formula, symmetry, theory, result
hafnium zirconium nitride Hf₂ZrN, Cmmm, r2SCAN meta-GGA, volume of the conventional unit cell 141.0 Å³; number of atoms in the cell 8
TiTaNbAl₅ intermetallic, P4/mmm, PET-OMAD-S (machine-learned potential), volume of the conventional unit cell 127.9 Å³; number of formula units Z 1
ReSTe, P-1, r2SCAN+D3(BJ), volume of the conventional unit cell (12 atoms) 263.9 Å³
V3Zn6Al2Ga, C2/m, PET-OMat-S (machine-learned potential), volume of the conventional unit cell (24 atoms) 340.2 Å³; volume per atom 14.18 Å³